Calculated properties

Within r²SCAN, BaMgPdZn (R3m) is found to have an elastic constant (C11) of 76.9 GPa, an elastic constant (C12) of 44.8 GPa, an elastic constant (C13) of 18.8 GPa, an elastic constant (C33) of 59.8 GPa, an elastic constant (C44) of 9.5 GPa and an elastic constant (C14) of -3.3 GPa.